Crystal	Space group	Case	Method	Wavenumber of the lowest-lying optical phonon at the Brillouin zone centre (negative if imaginary) [1/cm]
rhombohedral CdHg2Zn2Se5	R3m	+2.4% (0001) biaxial strain	PET-OMAD-S (machine-learned potential)	18.97